DFT results

When cubic Y2SnSe4 in Fd-3m, #227 is calculated with r²SCAN+rVV10, the volume is 30.7 Å³/atom.